Calculated properties

1. BaReOs3Si4 [P21/m]: r2SCAN cell volume V 296.5 Å³, number of atoms in the cell 18
2. Ba2AcLaO4I2 [Cm]: PBEsol volume of the unit cell (40 atoms) 1031 Å³